Simulation summary

When intermetallic MgPt₂Zn₂Ga₂ [R3̄m, no. 166] is calculated with r²SCAN, the average Bader volume of Mg is 5.4 Å3, the average Bader volume of Pt is 24.3 Å3, the average Bader volume of Zn is 13.7 Å3 and the average Bader volume of Ga is 14.9 Å3.
We ran r²SCAN on the erbium iron aluminum silicide ErFe₄Al₉Si₆ [P4₂/nmc, no. 137] and found that its average Bader volume of Er is 14.5 Å3, its average Bader volume of Fe is 21.2 Å3, its average Bader volume of Al is 7.6 Å3 and its average Bader volume of Si is 18.3 Å3.